Compound	Space group	Theory	Result
rhombohedral RaNi3V2O8(OH)2	R-3m	r2SCAN+U shifted to the HSE06 gap	no(589 nm) 2.05; c-axis refractive index at 589 nm 2.09
Gd5O4(SeO3)2Br3	C2/m	r2SCAN shifted to the HSE06 gap	refractive index at 589 nm at 30° to the c axis 1.96; real part of the refractive index for E ∥ b at 589 nm 2.02; refractive index at 589 nm in a direction 28° from the a axis 2.06
alpha-MnF4	-	r2SCAN+U shifted to the HSE06 gap	no(589 nm) 1.76; c-axis refractive index at 589 nm 1.75
triclinic Li2PbMoCl8	P-1	r2SCAN+U+rVV10 shifted to the HSE06 gap	refractive index at 589 nm in a direction 28° from the a axis 1.83; refractive index at 589 nm at 47° to the c axis 2.01; RI at 589 nm (vibration direction 39° from b) 2.17
orthorhombic Na2CaVO(PO4)2	Pnma	r2SCAN+U shifted to the HSE06 gap	refractive index at 589 nm for light polarized along a 1.71; real part of the refractive index for E ∥ b at 589 nm 1.68; c-axis refractive index at 589 nm 1.77
orthorhombic NbOF3	Aem2	r2SCAN+rVV10 shifted to the HSE06 gap	refractive index at 589 nm for light polarized along a 1.86; real part of the refractive index for E ∥ b at 589 nm 1.83; c-axis refractive index at 589 nm 1.97
triclinic HgAl2TeSe3	P1	r2SCAN+rVV10 shifted to the HSE06 gap	RI at 589 nm (vibration direction 63° from b) 2.82; refractive index at 589 nm at 20° to the c axis 2.88; refractive index at 589 nm in a direction 43° from the a axis 3.00
SrMnSi2O6	C2/c	r2SCAN+U shifted to the HSE06 gap	refractive index at 589 nm at 33° to the c axis 1.70; real part of the refractive index for E ∥ b at 589 nm 1.73; refractive index at 589 nm in a direction 47° from the a axis 1.74
rhombohedral ordered Na0.5Li0.5HgCl3	R-3	r2SCAN+rVV10 shifted to the HSE06 gap	no(589 nm) 2.00; c-axis refractive index at 589 nm 1.76
monoclinic K3NdBi2Se6	C2/m	r2SCAN+rVV10 shifted to the HSE06 gap	n(589 nm, E ⊥ ab) 2.78; real part of the refractive index for E ∥ b at 589 nm 3.17; refractive index at 589 nm for light polarized along a 3.17
orthorhombic RbBa2NpS5	Immm	r2SCAN+rVV10 shifted to the HSE06 gap	refractive index at 589 nm for light polarized along a 2.36; real part of the refractive index for E ∥ b at 589 nm 2.87; c-axis refractive index at 589 nm 2.57
orthorhombic Tl2HgCl4	Pbam	r2SCAN+rVV10 shifted to the HSE06 gap	refractive index at 589 nm for light polarized along a 2.15; real part of the refractive index for E ∥ b at 589 nm 2.14; c-axis refractive index at 589 nm 2.10
hexagonal La4MnOS6	P63mc	r2SCAN shifted to the HSE06 gap	no(589 nm) 2.57; c-axis refractive index at 589 nm 2.61
trigonal Ag2FeGaO4	P-3m1	r2SCAN+U shifted to the HSE06 gap	no(589 nm) 2.56; c-axis refractive index at 589 nm 2.42
orthorhombic Ba5GeBi2	Pnma	r2SCAN shifted to the HSE06 gap with spin–orbit coupling	refractive index at 589 nm for light polarized along a 3.44; real part of the refractive index for E ∥ b at 589 nm 2.93; c-axis refractive index at 589 nm 3.13
monoclinic Bi3AsTe3	P21/m	r2SCAN+rVV10 shifted to the HSE06 gap	refractive index at 589 nm at 12° to the c axis 2.61; real part of the refractive index for E ∥ b at 589 nm 3.78; refractive index at 589 nm in a direction 13° from the a axis 4.19
tetragonal MnGa2S4	I-4	r2SCAN shifted to the HSE06 gap	no(589 nm) 2.39; c-axis refractive index at 589 nm 2.37
triclinic C14H14N2O	P-1	r2SCAN+rVV10 shifted to the HSE06 gap	principal refractive index at 589 nm (axis close to the bc-plane normal) 1.57; RI at 589 nm (vibration direction 40° from b) 2.06; refractive index at 589 nm at 48° to the c axis 2.26
2H-LaBr2	-	r2SCAN+rVV10 shifted to the HSE06 gap	no(589 nm) 3.94; c-axis refractive index at 589 nm 2.28
monoclinic BaC2S2O6F6	C2/c	r2SCAN+rVV10 shifted to the HSE06 gap	refractive index at 589 nm in a direction 6° from the a axis 1.52; real part of the refractive index for E ∥ b at 589 nm 1.56; RI at 589 nm (close to the ab-plane normal) 1.57
orthorhombic FrCuPaS3	Cmcm	r2SCAN+rVV10 shifted to the HSE06 gap	refractive index at 589 nm for light polarized along a 2.49; real part of the refractive index for E ∥ b at 589 nm 2.20; c-axis refractive index at 589 nm 2.51
trigonal KPbGaF6	P312	r2SCAN shifted to the HSE06 gap with spin–orbit coupling	no(589 nm) 1.55; c-axis refractive index at 589 nm 1.51
triclinic RbMnCr2O8	P-1	r2SCAN+U shifted to the HSE06 gap	refractive index at 589 nm at 32° to the c axis 2.12; refractive index at 589 nm in a direction 28° from the a axis 2.16; refractive index n for 589 nm light polarised nearly perpendicular to (010) 2.28
rhombohedral RaSrBiI	R3m	r2SCAN shifted to the HSE06 gap with spin–orbit coupling	no(589 nm) 2.68; c-axis refractive index at 589 nm 3.04